First-principles data

Task: estimate the r²SCAN result for La10US16 (P-4).
Answer: formation energy -2.44 eV/atom

Q: What does r²SCAN give for CaCuN (P4_2/mmc)?
A: The formation energy is -0.66 eV/atom.

Task: estimate the r²SCAN result for SrGeCl6 (Fm-3m).
Answer: formation energy -1.48 eV/atom

Task: estimate the r²SCAN result for Y3Hf3TaN8 (R-3m).
Answer: formation energy -1.83 eV/atom

Q: What does r²SCAN give for HfPdNiGa (F-43m)?
A: The formation energy is -0.63 eV/atom.

Q: What does r2SCAN+rVV10 give for GeTaS4 (P2/m)?
A: The formation energy is -0.78 eV/atom.

Task: estimate the r2SCAN+rVV10 result for KAuPaTe3 (Cmcm).
Answer: formation energy -0.96 eV/atom

Task: estimate the LDA result for PdCo3Si4 (R3) (remark: doubtful: it includes the strain energy of another functional's geometry).
Answer: formation energy -0.63 eV/atom

Task: estimate the r2SCAN+rVV10 result for Cu2BeSiTe4 (I-42m).
Answer: formation energy -0.17 eV/atom

Q: What does r²SCAN give for LiAlMo2O8 (P-1)?
A: The formation energy is -2.42 eV/atom.

Q: What does r²SCAN give for Ca5LaN4 (C2/m)?
A: The formation energy is -0.97 eV/atom.

Task: estimate the r2SCAN+rVV10 result for NiPbO3 (R-3).
Answer: formation energy -1.09 eV/atom